Calculated properties

crystal & space group & functional & effective density of valence states at 300 K [per cm³] & distance to the next valence band of its spin [eV] & distance to the valence top of the other spin [eV] \\
\hline
MoNb$_{2}$O$_{6}$ & C2/m & r²SCAN+U & 2.6e+20 & 0.01 & 1.04 \\